First-principles data

Ba2SrSc2O6 (space group I4/mmm) | G0W0@r2SCAN, before the exciton | calculated G0W0 band gap without excitonic effects 4.56 eV